Computed values

With PET-OMAD-S (machine-learned potential), we obtain for CsTlNb2O7 (space group P4/mmm) a cell volume (Z = 1) of 169.9 Å³. With r²SCAN, we obtain for In2TaSe2 (space group R3m) a volume of the conventional unit cell (hexagonal axes) of 366.4 Å³ and a number of formula units Z of 3. With HSE06, we obtain for Cd3SnSe4 (space group I-42m) a volume of the unit cell (16 atoms) of 499.4 Å³. With r²SCAN, we obtain for Na9Ag3Sb4O16 (space group P2) a unit-cell volume of 408.5 Å³ and a number of atoms in the cell of 32.